Simulation summary

We ran r²SCAN+rVV10 on tetragonal MgMnTe2 (space group P-4m2) and found that its vibrational entropy (50 K) is 31.6 J/(mol K), its vibrational entropy (100 K) is 69.2 J/(mol K), its vibrational entropy (200 K) is 125.2 J/(mol K), its vibrational entropy (298 K) is 162.0 J/(mol K), its vibrational entropy (600 K) is 229.6 J/(mol K) and its vibrational entropy (1000 K) is 280.4 J/(mol K). When hexagonal Sr3GaN3 (space group P63/m) is calculated with r2SCAN meta-GGA, the vibrational entropy (50 K) is 15.4 J/(mol K), the vibrational entropy (100 K) is 56.0 J/(mol K), the vibrational entropy (200 K) is 130.2 J/(mol K), the vibrational entropy (298 K) is 186.2 J/(mol K), the vibrational entropy (600 K) is 298.2 J/(mol K) and the vibrational entropy (1000 K) is 385.0 J/(mol K). We ran r2SCAN meta-GGA on tugtupite (Na4BeAlSi4O12Cl) and found that its vibrational entropy (50 K) is 25 J/(mol K), its vibrational entropy (100 K) is 101 J/(mol K), its vibrational entropy (200 K) is 262 J/(mol K), its vibrational entropy (298 K) is 398 J/(mol K), its vibrational entropy (600 K) is 713 J/(mol K) and its vibrational entropy (1000 K) is 980 J/(mol K). When CsGaH4 (space group Pnma) is calculated with r2SCAN meta-GGA, the vibrational entropy (50 K) is 34.2 J/(mol K), the vibrational entropy (100 K) is 66.6 J/(mol K), the vibrational entropy (200 K) is 109.8 J/(mol K), the vibrational entropy (298 K) is 141.0 J/(mol K), the vibrational entropy (600 K) is 210.6 J/(mol K) and the vibrational entropy (1000 K) is 273.6 J/(mol K). We ran r2SCAN meta-GGA on rhombohedral Ba3LaIrO6 (space group R-3c) and found that its vibrational entropy (50 K) is 30 J/(mol K), its vibrational entropy (100 K) is 96 J/(mol K), its vibrational entropy (200 K) is 212 J/(mol K), its vibrational entropy (298 K) is 301 J/(mol K), its vibrational entropy (600 K) is 478 J/(mol K) and its vibrational entropy (1000 K) is 615 J/(mol K). We ran r2SCAN meta-GGA on AlF3 (space group Cmcm) and found that its vibrational entropy (50 K) is 2.4 J/(mol K), its vibrational entropy (100 K) is 12.4 J/(mol K), its vibrational entropy (200 K) is 40.0 J/(mol K), its vibrational entropy (298 K) is 66.0 J/(mol K), its vibrational entropy (600 K) is 124.8 J/(mol K) and its vibrational entropy (1000 K) is 173.2 J/(mol K). In experiments on AlF3 (hexagonal, R-3c), the standard entropy is 66.4 J/(mol K) (298 K). We ran r²SCAN+rVV10 on monoclinic YPaSe4 (space group C2/m) and found that its vibrational entropy (50 K) is 34.8 J/(mol K), its vibrational entropy (100 K) is 93.0 J/(mol K), its vibrational entropy (200 K) is 180.0 J/(mol K), its vibrational entropy (298 K) is 236.4 J/(mol K), its vibrational entropy (600 K) is 338.4 J/(mol K) and its vibrational entropy (1000 K) is 414.6 J/(mol K). When cubic Rb10SrSn12 (space group I-43m) is calculated with r2SCAN meta-GGA, the vibrational entropy (50 K) is 290 J/(mol K), the vibrational entropy (100 K) is 603 J/(mol K), the vibrational entropy (200 K) is 975 J/(mol K), the vibrational entropy (298 K) is 1198 J/(mol K), the vibrational entropy (600 K) is 1598 J/(mol K) and the vibrational entropy (1000 K) is 1891 J/(mol K). We ran r²SCAN+rVV10 on orthorhombic Bi2GeS4 (space group Pnma) and found that its vibrational entropy (50 K) is 46.9 J/(mol K), its vibrational entropy (100 K) is 108.5 J/(mol K), its vibrational entropy (200 K) is 204.4 J/(mol K), its vibrational entropy (298 K) is 268.1 J/(mol K), its vibrational entropy (600 K) is 386.4 J/(mol K) and its vibrational entropy (1000 K) is 475.3 J/(mol K). We ran r²SCAN+rVV10 on monoclinic Ba3In2As4 (space group C2/c) and found that its vibrational entropy (50 K) is 68.4 J/(mol K), its vibrational entropy (100 K) is 169.2 J/(mol K), its vibrational entropy (200 K) is 306.0 J/(mol K), its vibrational entropy (298 K) is 391.5 J/(mol K), its vibrational entropy (600 K) is 545.4 J/(mol K) and its vibrational entropy (1000 K) is 659.7 J/(mol K). When tetragonal BaGa4Sb2O12 (space group I4/m) is calculated with r2SCAN meta-GGA, the vibrational entropy (50 K) is 23 J/(mol K), the vibrational entropy (100 K) is 82 J/(mol K), the vibrational entropy (200 K) is 220 J/(mol K), the vibrational entropy (298 K) is 344 J/(mol K), the vibrational entropy (600 K) is 623 J/(mol K) and the vibrational entropy (1000 K) is 853 J/(mol K). We ran r2SCAN meta-GGA on Bi4Ti3O12 (space group Pc) and found that its vibrational entropy (50 K) is 51 J/(mol K), its vibrational entropy (100 K) is 139 J/(mol K), its vibrational entropy (200 K) is 306 J/(mol K), its vibrational entropy (298 K) is 445 J/(mol K), its vibrational entropy (600 K) is 737 J/(mol K) and its vibrational entropy (1000 K) is 971 J/(mol K). When L12-ordered Cu3Ag is calculated with r2SCAN meta-GGA, the vibrational entropy (50 K) is 14.4 J/(mol K), the vibrational entropy (100 K) is 49.6 J/(mol K), the vibrational entropy (200 K) is 106.0 J/(mol K), the vibrational entropy (298 K) is 143.2 J/(mol K), the vibrational entropy (600 K) is 211.2 J/(mol K) and the vibrational entropy (1000 K) is 262.0 J/(mol K). We ran r2SCAN meta-GGA on monoclinic ordered ZnSiAs0.5P1.5 (space group C2) and found that its vibrational entropy (50 K) is 7.6 J/(mol K), its vibrational entropy (100 K) is 26.8 J/(mol K), its vibrational entropy (200 K) is 66.4 J/(mol K), its vibrational entropy (298 K) is 98.0 J/(mol K), its vibrational entropy (600 K) is 161.6 J/(mol K) and its vibrational entropy (1000 K) is 211.2 J/(mol K). When trigonal SrAlGeH (space group P3m1) is calculated with r2SCAN meta-GGA, the vibrational entropy (50 K) is 10.8 J/(mol K), the vibrational entropy (100 K) is 34.8 J/(mol K), the vibrational entropy (200 K) is 73.6 J/(mol K), the vibrational entropy (298 K) is 101.2 J/(mol K), the vibrational entropy (600 K) is 158.8 J/(mol K) and the vibrational entropy (1000 K) is 206.0 J/(mol K). We ran r2SCAN meta-GGA on orthorhombic CuScS2 (space group Pnma) and found that its vibrational entropy (50 K) is 10.8 J/(mol K), its vibrational entropy (100 K) is 36.4 J/(mol K), its vibrational entropy (200 K) is 84.0 J/(mol K), its vibrational entropy (298 K) is 118.4 J/(mol K), its vibrational entropy (600 K) is 184.8 J/(mol K) and its vibrational entropy (1000 K) is 235.2 J/(mol K). When Cu3(SeO3)2F2 (space group C2/m) is calculated with r²SCAN+rVV10, the vibrational entropy (50 K) is 43 J/(mol K), the vibrational entropy (100 K) is 113 J/(mol K), the vibrational entropy (200 K) is 234 J/(mol K), the vibrational entropy (298 K) is 328 J/(mol K), the vibrational entropy (600 K) is 524 J/(mol K) and the vibrational entropy (1000 K) is 681 J/(mol K). When orthorhombic CaIrSn2 (space group Cmcm) is calculated with r2SCAN meta-GGA, the vibrational entropy (50 K) is 18.8 J/(mol K), the vibrational entropy (100 K) is 58.0 J/(mol K), the vibrational entropy (200 K) is 116.4 J/(mol K), the vibrational entropy (298 K) is 154.0 J/(mol K), the vibrational entropy (600 K) is 222.4 J/(mol K) and the vibrational entropy (1000 K) is 273.2 J/(mol K). When Lu4Zr3O12 (space group P-1) is calculated with r2SCAN meta-GGA, the vibrational entropy (50 K) is 27 J/(mol K), the vibrational entropy (100 K) is 99 J/(mol K), the vibrational entropy (200 K) is 255 J/(mol K), the vibrational entropy (298 K) is 390 J/(mol K), the vibrational entropy (600 K) is 678 J/(mol K) and the vibrational entropy (1000 K) is 910 J/(mol K). When tetragonal BaCu2V2O8 (space group I-42d) is calculated with r2SCAN meta-GGA, the vibrational entropy (50 K) is 22 J/(mol K), the vibrational entropy (100 K) is 77 J/(mol K), the vibrational entropy (200 K) is 186 J/(mol K), the vibrational entropy (298 K) is 276 J/(mol K), the vibrational entropy (600 K) is 468 J/(mol K) and the vibrational entropy (1000 K) is 624 J/(mol K). When tetragonal ordered BeGe0.5Si0.5P2 (space group I-4) is calculated with r2SCAN meta-GGA, the vibrational entropy (50 K) is 2.8 J/(mol K), the vibrational entropy (100 K) is 14.0 J/(mol K), the vibrational entropy (200 K) is 43.6 J/(mol K), the vibrational entropy (298 K) is 70.8 J/(mol K), the vibrational entropy (600 K) is 130.8 J/(mol K) and the vibrational entropy (1000 K) is 179.6 J/(mol K). When AuCrF6 (space group R-3) is calculated with r²SCAN+U, the vibrational entropy (50 K) is 15.2 J/(mol K), the vibrational entropy (100 K) is 52.8 J/(mol K), the vibrational entropy (200 K) is 128.8 J/(mol K), the vibrational entropy (298 K) is 189.6 J/(mol K), the vibrational entropy (600 K) is 316.0 J/(mol K) and the vibrational entropy (1000 K) is 415.2 J/(mol K). We ran r²SCAN+rVV10 on trigonal Ba3OS2 (space group P-3m1) and found that its vibrational entropy (50 K) is 34.2 J/(mol K), its vibrational entropy (100 K) is 92.4 J/(mol K), its vibrational entropy (200 K) is 178.2 J/(mol K), its vibrational entropy (298 K) is 234.0 J/(mol K), its vibrational entropy (600 K) is 336.0 J/(mol K) and its vibrational entropy (1000 K) is 412.2 J/(mol K). We ran r²SCAN+rVV10 on BaIBr (space group Pnma) and found that its vibrational entropy (50 K) is 31.8 J/(mol K), its vibrational entropy (100 K) is 72.3 J/(mol K), its vibrational entropy (200 K) is 120.9 J/(mol K), its vibrational entropy (298 K) is 150.0 J/(mol K), its vibrational entropy (600 K) is 201.9 J/(mol K) and its vibrational entropy (1000 K) is 240.0 J/(mol K).